YFeIrSi2 (I-4m2)
functional: PBEsol+DMFT
Sommerfeld parameter γ: 6.145 mJ/(mol K²)

Ta-Co compound Ta7Co (Im-3m)
functional: PBEsol+DMFT
Sommerfeld parameter γ: 23.144 mJ/(mol K²)

nickel hafnium germanide Ni2HfGe2 (I4/mmm)
functional: PBEsol+DMFT
Sommerfeld parameter γ: 6.160 mJ/(mol K²)

La-Co-Pt-Al compound La2Co5PtAl4 (Cmmm)
functional: PBEsol+DMFT
Sommerfeld parameter γ: 43.37 mJ/(mol K²)

lanthanum iron silicide LaFe2Si (R-3m)
functional: PBEsol+DMFT
Sommerfeld parameter γ: 75.56 mJ/(mol K²)

Zr-Ti-Cu compound Zr2TiCu3 (P4/mmm)
functional: PBEsol+DMFT
Sommerfeld parameter γ: 23.274 mJ/(mol K²)

Rh2Ni4In2BC (I4/mmm)
functional: PBEsol+DMFT
Sommerfeld parameter γ: 20.23 mJ/(mol K²)

terbium nickel phosphide TbNi2P2 (I4/mmm), (100) surface, 5.7 Å thick
functional: PBEsol+DMFT
Sommerfeld parameter γ: 8.805 mJ/(mol K²)

La-Ni-Ga compound LaNi2Ga2 (I4/mmm)
functional: PBEsol+DMFT
Sommerfeld parameter γ: 13.215 mJ/(mol K²)

Ti-Mo compound Ti5Mo3 (Im-3m)
functional: PBEsol+DMFT
Sommerfeld parameter γ: 37.192 mJ/(mol K²)

TiInSn (P21/m)
functional: PBEsol+DMFT
Sommerfeld parameter γ: 6.249 mJ/(mol K²)

cobalt nickel tungsten phosphide CoNiW2P4 (P-3m1)
functional: PBEsol+DMFT
Sommerfeld parameter γ: 7.488 mJ/(mol K²)

nickel gallium antimonide Ni2GaSb (P-6m2)
functional: PBEsol+DMFT
Sommerfeld parameter γ: 5.876 mJ/(mol K²)

Co-Ni compound CoNi4 (R-3m), (10-11) surface, 4.2 Å thick
functional: PBEsol+DMFT
Sommerfeld parameter γ: 128.65 mJ/(mol K²)

TaFe4Au (F-43m)
functional: PBEsol+DMFT
Sommerfeld parameter γ: 110.52 mJ/(mol K²)

barium nickel oxide Ba3Ni2O6 (I4/mmm), (101) surface, 3.8 Å thick
functional: PBEsol+DMFT
Sommerfeld parameter γ: 79.84 mJ/(mol K²)

Ti-Hf-Ni-Pt compound TiHf5NiPt (Pmm2)
functional: PBEsol+DMFT
Sommerfeld parameter γ: 28.264 mJ/(mol K²)

Au-Co-Sn compound Au2CoSn (Fm-3m)
functional: PBEsol+DMFT
remark: not the ground state
Sommerfeld parameter γ: 190.00 mJ/(mol K²)

vanadium sulfide V3S (I-42m)
functional: PBEsol+DMFT
Sommerfeld parameter γ: 10.876 mJ/(mol K²)

Zr-Ni-Pd-Al compound Zr3Ni2PdAl3 (P-62m)
functional: PBEsol+DMFT
Sommerfeld parameter γ: 9.288 mJ/(mol K²)

A15 Mo3Si (Pm-3n)
functional: PBEsol+DMFT
Sommerfeld parameter γ: 4.808 mJ/(mol K²)

Ru-Al compound Ru2Al3 (P-3m1)
functional: PBEsol+DMFT
Sommerfeld parameter γ: 3.455 mJ/(mol K²)

Heusler TiCu2Al
functional: PBEsol+DMFT
Sommerfeld parameter γ: 4.600 mJ/(mol K²)

Zr-Ru-Co compound ZrRuCo4 (F-43m), +2% equibiaxial strain in (001)
functional: PBEsol+DMFT
Sommerfeld parameter γ: 75.78 mJ/(mol K²)